{"compound": "YPd4In3", "space_group": "P4/mmm", "method": "r²SCAN", "E above hull [meV/atom]": 33, "E_coh per atom [eV atom⁻¹]": 4.17, "N(E_F) [per eV per atom]": 0.41, "γ_band [mJ/(mol K²)]": 7.76, "theoretical density [g/cm^3]": 9.70}
{"compound": "PdTeSe", "space_group": "P21/m", "method": "r²SCAN", "E above hull [meV/atom]": 15, "E_coh per atom [eV atom⁻¹]": 3.28, "N(E_F) [per eV per atom]": 0.40, "γ_band [mJ/(mol K²)]": 2.85, "theoretical density [g/cm^3]": 7.62, "formation enthalpy with spin-orbit coupling [eV atom⁻¹]": -0.311}
{"compound": "AlCr5Ta6", "space_group": "#71", "method": "r²SCAN", "E above hull [meV/atom]": 119, "E_coh per atom [eV atom⁻¹]": 5.69, "N(E_F) [per eV per atom]": 0.78, "γ_band [mJ/(mol K²)]": 22.0, "theoretical density [g/cm^3]": 12.69, "formation enthalpy with spin-orbit coupling [eV atom⁻¹]": 0.026}
{"compound": "Ni2Al3 IMC", "method": "r²SCAN", "ΔV/V on formation from the elements [%]": -1.73, "enthalpy of formation [kJ/mol]": -309.5, "E_hull (compound itself excluded from the hull) [kJ/mol]": -12.5}
{"compound": "Cu6Sn5 with Co on 6 of 12 Cu sites", "method": "r²SCAN", "ΔV/V on formation from the elements [%]": -10.56, "enthalpy of formation [eV/atom]": -0.0321, "E_hull (compound itself excluded from the hull) [eV/atom]": 0.0005}
{"compound": "La3Ni7Ru2", "space_group": "#166", "method": "r²SCAN", "E above hull [meV/atom]": 46, "E_coh per atom [eV atom⁻¹]": 4.94, "N(E_F) [per eV per atom]": 0.52, "γ_band [mJ/(mol K²)]": 14.8, "theoretical density [g/cm^3]": 9.15}
{"compound": "WZr glass (atomic ratio W:Zr = 71:29)", "method": "r²SCAN", "remark": "a learned potential made the glass; some cells are partly ordered", "vibrational entropy S_vib at 300 K [k_B per atom]": 4.61, "ZPE [meV/atom]": 25.4}
{"compound": "doubly substituted Cu3Sn (Cu → Ag at 6 of 30 Cu sites, Sn → In at 4 of 10 Sn sites)", "method": "r²SCAN", "ΔV/V on formation from the elements [%]": -8.01, "enthalpy of formation [eV/atom]": 0.0121, "E_hull (compound itself excluded from the hull) [eV/atom]": 0.045}